First-principles data

## CoAsO4 in C2/m, at 6 GPa
HSE06+D3(BJ) results
remark: without LO-TO splitting
maximum zone-center phonon frequency (no LO-TO splitting): 753 cm-1

## Ba1 Y1 Zn4 in Immm, orthorhombic
HSE06 results
remark: doubtful: it relaxed to a cell whose proportions differ from the given one's by over 8%; without LO-TO splitting
maximum zone-center phonon frequency (no LO-TO splitting): 161 cm-1

## P1 Rb1 S2 Se1 in Immm, orthorhombic
r2SCAN+rVV10 results
remark: without LO-TO splitting
maximum zone-center phonon frequency (no LO-TO splitting): 655 cm-1

## Nb4 Ni1 in Fmmm, orthorhombic, P = 12 GPa
r2SCAN results
remark: without LO-TO splitting
maximum zone-center phonon frequency (no LO-TO splitting): 274 cm-1